DFT results

TaSrF7 (P21/m, monoclinic), electrons in the conduction band / HSE06 + SOC (remark: The electrons are so heavy that they may hop rather than move in bands, which the calculation assumes) / Seebeck coefficient (1e+18 cm⁻³ doping, 300 K) -792 uV/K / Seebeck coefficient (1e+19 cm⁻³ doping, 300 K) -594 uV/K / Seebeck coefficient (1e+20 cm⁻³ doping, 300 K) -396 uV/K / Seebeck coefficient (1e+21 cm⁻³ doping, 300 K) -195 uV/K
ScAgSrS3 (P21/m, monoclinic), holes / HSE06 + SOC / Seebeck coefficient (1e+18 cm⁻³ doping, 300 K) 511 uV/K / Seebeck coefficient (1e+19 cm⁻³ doping, 300 K) 316 uV/K / Seebeck coefficient (1e+20 cm⁻³ doping, 300 K) 142 uV/K / Seebeck coefficient (1e+21 cm⁻³ doping, 300 K) 26 uV/K
LiCsSO4 (Pnma, orthorhombic), holes / HSE06 + SOC / Seebeck coefficient (1e+18 cm⁻³ doping, 300 K) 711 uV/K / Seebeck coefficient (1e+19 cm⁻³ doping, 300 K) 513 uV/K / Seebeck coefficient (1e+20 cm⁻³ doping, 300 K) 315 uV/K / Seebeck coefficient (1e+21 cm⁻³ doping, 300 K) 130 uV/K
W2InRbO8 (P-3m1, trigonal), electrons in the conduction band / r²SCAN + SOC (remark: The electrons are so heavy that they may hop rather than move in bands, which the calculation assumes) / Seebeck coefficient (1e+18 cm⁻³ doping, 300 K) -771 uV/K / Seebeck coefficient (1e+19 cm⁻³ doping, 300 K) -573 uV/K / Seebeck coefficient (1e+20 cm⁻³ doping, 300 K) -374 uV/K / Seebeck coefficient (1e+21 cm⁻³ doping, 300 K) -171 uV/K
Ga2SiSe (I-42d, tetragonal), holes / HSE06 + SOC / Seebeck coefficient (1e+18 cm⁻³ doping, 300 K) 510 uV/K / Seebeck coefficient (1e+19 cm⁻³ doping, 300 K) 322 uV/K / Seebeck coefficient (1e+20 cm⁻³ doping, 300 K) 165 uV/K / Seebeck coefficient (1e+21 cm⁻³ doping, 300 K) 57 uV/K
WMg3O6 (R-3, rhombohedral), electrons in the conduction band / r²SCAN + SOC (remark: The electrons are so heavy that they may hop rather than move in bands, which the calculation assumes) / Seebeck coefficient (1e+18 cm⁻³ doping, 300 K) -761 uV/K / Seebeck coefficient (1e+19 cm⁻³ doping, 300 K) -563 uV/K / Seebeck coefficient (1e+20 cm⁻³ doping, 300 K) -366 uV/K / Seebeck coefficient (1e+21 cm⁻³ doping, 300 K) -178 uV/K
GaCu2BSe4 (I-4, tetragonal), holes / r²SCAN + SOC / Seebeck coefficient (1e+18 cm⁻³ doping, 300 K) 512 uV/K / Seebeck coefficient (1e+19 cm⁻³ doping, 300 K) 321 uV/K / Seebeck coefficient (1e+20 cm⁻³ doping, 300 K) 166 uV/K / Seebeck coefficient (1e+21 cm⁻³ doping, 300 K) 71 uV/K
AlSiSe3 (P-31m), electrons / r²SCAN + SOC / Seebeck coefficient (1e+18 cm⁻³ doping, 300 K) -283 uV/K / Seebeck coefficient (1e+19 cm⁻³ doping, 300 K) -114 uV/K / Seebeck coefficient (1e+20 cm⁻³ doping, 300 K) -66 uV/K / Seebeck coefficient (1e+21 cm⁻³ doping, 300 K) -57 uV/K
Al2SrS4 (Cccm, orthorhombic), holes / r²SCAN + SOC / Seebeck coefficient (1e+18 cm⁻³ doping, 300 K) 646 uV/K / Seebeck coefficient (1e+19 cm⁻³ doping, 300 K) 449 uV/K / Seebeck coefficient (1e+20 cm⁻³ doping, 300 K) 255 uV/K / Seebeck coefficient (1e+21 cm⁻³ doping, 300 K) 88 uV/K
AlCuGeS4 (I-4, tetragonal), electrons in the conduction band / HSE06 + SOC / Seebeck coefficient (1e+18 cm⁻³ doping, 300 K) -471 uV/K / Seebeck coefficient (1e+19 cm⁻³ doping, 300 K) -277 uV/K / Seebeck coefficient (1e+20 cm⁻³ doping, 300 K) -120 uV/K / Seebeck coefficient (1e+21 cm⁻³ doping, 300 K) -57 uV/K
SrSn4Te5 (Immm), electrons / HSE06 + SOC / Seebeck coefficient (1e+18 cm⁻³ doping, 300 K) -334 uV/K / Seebeck coefficient (1e+19 cm⁻³ doping, 300 K) -182 uV/K / Seebeck coefficient (1e+20 cm⁻³ doping, 300 K) -88 uV/K / Seebeck coefficient (1e+21 cm⁻³ doping, 300 K) -39 uV/K
Ba2Lu2O5 (Ima2), electrons / r²SCAN + SOC / Seebeck coefficient (1e+18 cm⁻³ doping, 300 K) -414 uV/K / Seebeck coefficient (1e+19 cm⁻³ doping, 300 K) -223 uV/K / Seebeck coefficient (1e+20 cm⁻³ doping, 300 K) -75 uV/K / Seebeck coefficient (1e+21 cm⁻³ doping, 300 K) -17 uV/K
SrVO6P (P21/c, monoclinic), electrons in the conduction band / HSE06 + SOC (remark: The electrons are so heavy that they may hop rather than move in bands, which the calculation assumes) / Seebeck coefficient (1e+18 cm⁻³ doping, 300 K) -720 uV/K / Seebeck coefficient (1e+19 cm⁻³ doping, 300 K) -522 uV/K / Seebeck coefficient (1e+20 cm⁻³ doping, 300 K) -324 uV/K / Seebeck coefficient (1e+21 cm⁻³ doping, 300 K) -132 uV/K
Al7BN8 (Cm, monoclinic), electrons in the conduction band / HSE06 + SOC / Seebeck coefficient (1e+18 cm⁻³ doping, 300 K) -399 uV/K / Seebeck coefficient (1e+19 cm⁻³ doping, 300 K) -209 uV/K / Seebeck coefficient (1e+20 cm⁻³ doping, 300 K) -69 uV/K
TiPb2O4 (Pnma, orthorhombic), holes / HSE06 + SOC / Seebeck coefficient (1e+18 cm⁻³ doping, 300 K) 614 uV/K / Seebeck coefficient (1e+19 cm⁻³ doping, 300 K) 416 uV/K / Seebeck coefficient (1e+20 cm⁻³ doping, 300 K) 223 uV/K / Seebeck coefficient (1e+21 cm⁻³ doping, 300 K) 67 uV/K
TeSe (P1, triclinic), holes / HSE06 + SOC / Seebeck coefficient (1e+18 cm⁻³ doping, 300 K) 448 uV/K / Seebeck coefficient (1e+19 cm⁻³ doping, 300 K) 261 uV/K / Seebeck coefficient (1e+20 cm⁻³ doping, 300 K) 127 uV/K / Seebeck coefficient (1e+21 cm⁻³ doping, 300 K) 46 uV/K